| crystal | symmetry | case | functional | remark | result |
|---|---|---|---|---|---|
| VLiP2O7 | P2_1 | T = 600 K | r2SCAN+U | - | κL,a 3.0 W/(m K); κL,b 2.8 W/(m K); κL along c 2.6 W/(m K) |
| Zr3Co | Cmcm | - | r2SCAN | - | reflectivity (450 nm) 55 %; reflectivity (550 nm) 60 %; reflectivity (633 nm) 59 %; reflectivity (650 nm) 59 % |
| SnCu2Pd9 | P4/mmm | - | r2SCAN | - | real part of the dielectric constant at a wavelength of 633 nm -12; absorptive part ε2 of the complex permittivity for 633 nm light 18 |
| Cu3SnSe2S2 | C2 | - | r2SCAN | - | g(EF) 0.48 per eV per atom |
| Ag2PtMg6 | P-3m1 | - | PBEsol | - | atomic volume 18.4 Å³ per atom |
| BaPdO3 | P63cm | at 600 K | r2SCAN | - | Λ_median of heat-carrying phonons 10 nm; median group velocity vg of the heat carriers 4.6 km/s; thermal-conductivity-weighted median phonon lifetime 2.1 ps |
| AuPd9V2 | P4/mmm | - | r2SCAN | - | main component Vzz of the EFG tensor at V -1.15 ×10²¹ V/m²; V quadrupolar asymmetry parameter ηQ 0.00; modulus of the vanadium nuclear quadrupole coupling e²Qq/h 1.44 MHz; highest-frequency V NQR line 0.309 MHz |
| AuAl2 on SiGe(001) | - | - | r2SCAN with HSE06 band edges | this method failed its lab check | Schottky barrier Φn 0.82 eV; Schottky barrier Φp 0.21 eV |
| CaRhN | P4/mmm | - | r2SCAN | - | spectral extent of optical hyperbolicity 0.00 eV; ⟨ε2^inter⟩ (800–2500 nm) 12 |
| NBrCl | P-1 | - | HSE06+D3(BJ) | - | calculated energy gap 3.18 eV |
| Sc2SrF8 | C2/m | - | r2SCAN | - | atomic volume 11.5 Å³ per atom |
| Sn5O6 | P2_1/c | T = 300 K | r2SCAN+rVV10 | - | frequency ω at which the normalized cumulative κL of 100 nm grains reaches 50% 54 cm-1; frequency ω at which the normalized cumulative κL of 100 nm grains reaches 90% 189 cm-1 |
| TcPbBr6 | C2/m | - | HSE06 | - | calculated Eg^dir 2.37 eV |
| AlY3O6 | Cmc2_1 | - | r2SCAN | - | E_above_hull 15 meV per atom; cohesive energy 7.04 eV per atom; volumetric mass density 4.96 g/cc |
| BaAgSb0.5P0.5 | P6_3/mmc | random alloy | r2SCAN+rVV10 | - | ΔEf -0.89 eV per atom |
| Mo2FeTe4 | P1 | - | r2SCAN+rVV10 | metallic, and in good metals electrons carry most of the heat | bulk-to-shear modulus ratio 2.32; longitudinal wave velocity 2.99 km/s; shear-wave speed cs 1.57 km/s; average acoustic velocity 1.75 km/s; θD 179 K; minimal lattice thermal conductivity (k_min) 0.40 W/(m K) |
| SrSnP2O8 | C2/c | 119Sn Mössbauer spectrum | r2SCAN | - | Sn IS vs. CaSnO3 or SnO2 -0.18 mm/s; Mössbauer quadrupole splitting of tin 0.46 mm/s; main component Vzz of the EFG tensor at Sn -5.39 ×10²¹ V/m²; Sn quadrupolar asymmetry parameter ηQ 0.39 |
| rock-salt PbTe | Fm-3m | interstitial Te, in the growth that favours it most | r2SCAN+rVV10 with HSE06 band edges | further charges may be stable | formation energy in the 0 charge state with the Fermi level at the valence band maximum 2.23 eV; formation energy in the -2 charge state with the Fermi level at the valence band maximum 4.69 eV |
| Zn4FeMn | Immm | - | HSE12 | - | calculated energy gap 0.00 eV |
| 2H-TaSe2 | P63/mmc | - | r2SCAN+rVV10 | - | E_exfol 22.1 meV Å⁻²; exfoliation energy E_exf (dispersion term omitted) 4.69 meV Å⁻² |
| ordered Al0.5In0.5B4P3Sb2 | Pm | uniaxially strained by -1% along [010] | PBEsol | - | atomic volume 16.0 Å³ per atom |
| Ru2SrS4O2 | C2 | (001) biaxial strain, ε = -1% | PBEsol | - | density of states within about 0.2 eV of the Fermi energy 0.496 states/eV per atom; strain energy per atom 1.841 meV per atom; direction-averaged in-plane stress σip (positive for tension) -1.578 GPa |
| AlCrW2O8 | P2/c | - | r2SCAN+U | - | root-mean-square displacement of Al along one axis at 298 K 0.061 angstrom; root-mean-square displacement of Cr along one axis at 298 K 0.054 angstrom; root-mean-square displacement of W along one axis at 298 K 0.051 angstrom; root-mean-square displacement of O along one axis at 298 K 0.067 angstrom |
| Mo3Ti3Sb2 | R32 | - | r2SCAN | - | real part of the dielectric constant at a wavelength of 633 nm 6.3; absorptive part ε2 of the complex permittivity for 633 nm light 33 |